At the r2SCAN+U level, LiHf2VF11 [C2/m] shows a maximum sphere-projected spin moment of 2.26 Bohr magnetons.